Calculated properties

1. K2ZnSn2Se6 (space group P4/ncc), on the r2SCAN+rVV10 structure: HSE06 with spin-orbit coupling calculated min. direct gap 2.42 eV